Computed values

At the PET-OMat-S (machine-learned potential) level, Ga7P4Sb3 in R3m ((11-20) plane strained biaxially by +1.5%) shows a V/N of 25 Å³/atom. At the r2SCAN+rVV10 level, cubic AlAs(110) covered by tetragonal ZnSnP2(110) shows an ideal work of separation of 1.95 J/m2, a closest approach of atoms across the junction of 2.35 Å and an interface dipole potential step of 0.09 eV. According to r2SCAN+rVV10, cubic Si(111) covered by rhombohedral RbHoO2(0001), coincidence cell 2 has a d_min (film–substrate) of 3.89 Å. At the DFT (r2SCAN) level, amorphous Al69Hf25Si6 oxide (remark: a learned potential made the glass) shows a static dielectric constant of 10.747. At the r2SCAN+U+rVV10 level, C4H10CoKN2O7 in P2/c shows a bandgap pressure coefficient αP of -11.3 meV/GPa, a calculated slope of Eg versus the natural logarithm of volume of 0.25 eV, a calculated dE_g^dir/d ln V of 0.25 eV and a bulk modulus B of 22.3 GPa. At the r2SCAN+D3 level, Ge0.31As0.12Se0.57 glass (remark: a learned potential made the glass) shows a formation energy of -0.131 eV atom⁻¹. At the DFT (r2SCAN) level, Pt5Zr3 in P4/mmm shows an unscreened plasma frequency of 4.15 eV, an rms Fermi velocity ⟨v_F²⟩^(1/2) of 5.50 ×10⁵ m/s, a resistivity–mean free path product (ρλ) of 16.3 ×10⁻¹⁶ Ω m², a minimum unscreened plasma frequency of 3.26 eV, a ħω_p (max) of 4.52 eV and a product of resistivity and electron mean free path along the most favourable axis of 13.6 ×10⁻¹⁶ Ω m². Experimentally, TlPbPS4 (Pnma) has a density of 5.405 g/cm³ (orthorhombic, X-ray density). At the r2SCAN+rVV10 level, TlPbPS4 in Pnma shows a formation energy relative to the convex hull of 0.0 meV/atom, a cohesive energy (E_coh) of 3.60 eV atom⁻¹, a ρ of 5.42 g/cm3 and a formation energy with SOC of -0.492 eV atom⁻¹. At the HSE06 + spin-orbit coupling level, the Ge–SiGe (46.875% Ge) heterointerface on a (110) Ge substrate shows a barrier height for electrons going from the first layer to the second layer of -0.157 eV, a barrier height for holes going from the first layer to the second layer of 0.330 eV, a calculated band gap Eg of the first layer of 0.716 eV and a calculated band gap Eg of the second layer of 0.889 eV. When S (Fddd) is measured, the density is 2.07 g/cm³ (S8 molecular solid, 298 K). At the HSE06+D3 level, α-S in Fddd shows a calculated minimum direct band gap of 3.29 eV, a ρ of 2.17 g/cm3 and an E_compound − E_competing phases of 0 meV/atom. According to DFT (r2SCAN), A15 GaV3 has a V/N of 13 Å³/atom. According to DFT (r2SCAN), RhMn2V3 in P4/mmm has a compression modulus of 115 GPa. At the PET-OMat-S (machine-learned potential) level, NiTa7 in I4/mmm shows a formation energy of 0.0 eV atom⁻¹. According to DFT (r2SCAN), YIr2 on ZnSe(110) has an energy per unit interface area of 0.06 J/m2. According to DFT (r2SCAN), ScAuSi in P-6m2 has a Sc RMS displacement per axis at 0 K of 0.046 Å, an Au RMS displacement per axis at 0 K of 0.031 Å and a Si RMS displacement per axis at 0 K of 0.050 Å. According to DFT (r2SCAN), ReSr2LiN4(001) in P21/m (top layer Sr, then N, from the bulk band edges) has a surface EA of 1.0 eV.